HSE06+D3 gives molybdenum sulfide (MoS2) (#194) a net moment of 0.0 μB/atom.
LDA predicts that C8H20Cu2I2N4S4 (P-1) (at 1 GPa) (remark: doubtful: the cell may not be fully relaxed) has a hole mass (harmonic mean over directions) of 3.534 m_e.
LDA predicts that MoN2F4 (#2) (+1.6% uniaxial strain parallel to [100]) has a largest spin moment on one atom of 0.966 μB.
r2SCAN+rVV10 predicts that KH2At (#11) has an electron mass (along a) of 0.30 m_e, an electron mass (along b) of 0.44 m_e and an electron mass (normal to the ab plane) of 1.1 m_e.
HSE06 gives LiZnP (F-43m) (temperature: 300) a lattice thermal conductivity along c at 300 K by the Boltzmann equation in HSE06 of 9.18 W/(m K).
r2SCAN+D3(BJ)-ATM gives Zn_Al in tungsten aluminum oxide (WAlO4) (#12) (16.7% Zn-doped) a net spin moment of the cell of 1 μB and a largest spin moment on one atom of 0.255 μB.
r²SCAN predicts that V12PtSi3 (Pmmm) (remark: metallic, and in good metals electrons carry most of the heat) has a bulk over shear modulus of 2.03, a longitudinal sound speed of 7.09 km/s, a transverse sound speed of 3.87 km/s, a mean sound speed of 4.31 km/s, a Debye temperature of 546 K and a minimum lattice thermal conductivity of 1.5 W/(m K).
r2SCAN+rVV10 gives amorphous In50Ga23Sn18Zn9 oxide (remark: a learned potential made the glass; this method failed its lab check; its conductivities tend to be low) a Allen-Feldman thermal conductivity at 300 K of 0.802 W/(m K) and a thermal diffusivity at 300 K of 0.318 mm²/s.